| crystal | space group | functional | remark | result |
|---|---|---|---|---|
| orthorhombic RbNbO(SO₄)₂ | Pnma | r²SCAN | - | unit cell volume 787.8 Å³; number of formula units Z 4 |
| IrNiPd4 | Amm2 | PBEsol | - | unit-cell volume (12 atoms) 167.0 Å³; volume per atom 13.91 Å³ |
| Ba3AlGaGeSi | Cc | MACE-MPA-0 (machine-learned potential) | - | unit cell volume 875.2 Å³; number of atoms in the cell 28 |
| Zn4SiGe3As8 | C2 | r²SCAN | - | cell volume V 717.6 Å³; number of formula units Z 2 |
| tetragonal MgHf₂Ga₂ | P4/mbm | r²SCAN | - | cell volume 186.6 Å³; number of formula units Z 2; volume per atom 18.66 Å³ |
| orthorhombic Pb₃GeS₄ | Amm2 | MACE-MPA-0 (machine-learned potential) | - | unit cell volume 418.4 Å³; number of formula units Z 2 |
| rhombohedral Pd₃AuSn₂Sb₆ | R-3 | PET-OMAD-S (machine-learned potential) | - | unit-cell volume (hexagonal axes) 830.4 Å³; number of formula units Z 3 |
| monoclinic Sn₂MgO₃ | P2₁/m | r2SCAN+rVV10 | - | conventional cell volume (Z = 2) 208.3 Å³; volume per atom 17.36 Å³ |
| tetragonal Bi₂Cu₂ZrO₄Se₂ | I4/mmm | r²SCAN | - | unit cell volume 339.0 Å³; number of atoms in the cell 22; volume per atom 15.41 Å³ |
| orthorhombic CaTaF₇ | Imma | r²SCAN | - | cell volume V 689.4 Å³; number of formula units Z 4 |
| rhombohedral GaAl₂B₂As₅ | R3m | PBEsol | - | volume of the conventional unit cell (hexagonal axes) 570.5 Å³; number of atoms in the cell 30 |
| tetragonal YNbCo₄Sn₂ | I4₁/amd | r²SCAN | - | unit cell volume 497.3 Å³; number of atoms in the cell 32 |
| AlB3N4 | Imm2 | GFN1-xTB (tight binding) | doubtful: it relaxed to a cell whose proportions differ from the given one's by over 8% | volume of the unit cell 184.9 Å³; number of atoms in the cell 16 |
| cubic Ni₃CdN | Pm-3m | r2SCAN+rVV10 | - | cell volume V (5 atoms) 55.00 Å³ |
| orthorhombic PbSn₃Se₄ | Cmmm | revTPSS | - | unit cell volume (16 atoms) 436.0 Å³ |
| orthorhombic Hg₈SeTe₇ | Pmm2 | PET-OMat-S+D3(BJ) (machine-learned potential) | - | volume of the unit cell 551.6 Å³; number of formula units Z 1 |
| cubic ZnTe | - | PET-MAD-S 1.6 (machine-learned potential) | - | conventional cell volume 228.3 Å³; number of formula units Z 4 |
| tetragonal Pd₉Au₂Sb | P4/mmm | r²SCAN | - | unit-cell volume 188.9 Å³; number of formula units Z 1 |
| orthorhombic Pd₂CdAuZn | Cmcm | HSE06 | - | cell volume (20 atoms) 322.0 Å³ |
| tetragonal Zr₄MoC₄ | I4/m | PBEsol | - | unit cell volume 240.3 Å³; number of formula units Z 2 |
| orthorhombic Mn₆Co₅Pt | Immm | PBEsol | - | cell volume V 280.9 Å³; number of formula units Z 2; volume per atom 11.71 Å³ |
| hexagonal Li₃Nb₇O₁₉ | P6₃/m | r2SCANh | - | cell volume V 667.0 Å³; number of formula units Z 2; volume per atom 11.50 Å³ |
| orthorhombic TiTaOs₂ | Cmmm | PBE | - | cell volume (32 atoms) 496.3 Å³; volume per atom 15.51 Å³ |
| tetragonal NpPd₂Si₂ | I4/mmm | MACE-MPA-0 (machine-learned potential) | not the ground state | cell volume V (10 atoms) 171.9 Å³ |
| Ba2CuMoO6 | C2/m | r²SCAN | - | cell volume 551.2 Å³; number of formula units Z 4; volume per atom 13.78 Å³ |
| monoclinic HfTiS₃Se | Pm | rev-vdW-DF2 | - | cell volume 126.7 Å³; number of formula units Z 1; volume per atom 21.12 Å³ |
| tetragonal Zn₂GeS₄ | I-42m | r²SCAN | - | cell volume 297.4 Å³; number of formula units Z 2 |
| triclinic CuAg₃Si₂Se₆ | P1 | HSE06 | - | conventional cell volume 287.8 Å³; number of atoms in the cell 12 |
| rock-salt CaTe | Fm-3m | PBEsol | - | unit cell volume (8 atoms) 254.7 Å³ |
| monoclinic HfGeSiTe₆ | P2 | MACE-MPA-0 (machine-learned potential) | - | cell volume V 491.6 Å³; number of atoms in the cell 9; volume per atom 54.62 Å³ |
| LaGdCo6B4 | P6/mmm | LDA+U | - | unit cell volume (Z = 1) 127.2 Å³ |
| tetragonal Bi₂InO₄Br | P4/mmm | r²SCAN | - | cell volume V (8 atoms) 135.2 Å³ |